| Crystal | Space group | Functional | Nearest neighbours (Pu–N) [Å] | Nearest neighbours (Pu–O) [Å] |
|---|---|---|---|---|
| Pu2ON | #166 | r2SCAN meta-GGA | 2.47 | 2.49 |